Simulation summary

[PBEsol+U] NdTeF in Cmme, No. 67: conventional cell volume (Z = 4) = 260.0 Å³
[PET-OMAD-S (machine-learned potential)] Pb3Zn4S7 in Cm, No. 8: conventional cell volume = 681.5 Å³, number of atoms in the cell = 28
[HISS] Mg5Ag6Al in Immm: conventional cell volume (24 atoms) = 432.4 Å³
[r2SCAN+rVV10] AgAuTe2S2 in P2/c, No. 13: conventional cell volume = 292.3 Å³, number of formula units Z = 2
[GGA-PBEsol] LaBiAl2O6 in P42/mcm: conventional cell volume = 214.7 Å³, number of atoms in the cell = 20, volume per atom = 10.73 Å³
[GGA-PBEsol] bcc Ta: conventional cell volume (2 atoms) = 35.30 Å³, volume per atom = 17.65 Å³
[PET-OMat-S (machine-learned potential)] cubic Laves phase GdMg2: conventional cell volume (Z = 8) = 640.7 Å³, volume per atom = 26.70 Å³
[WC] LaSH in P-6m2, No. 187: conventional cell volume (3 atoms) = 53.01 Å³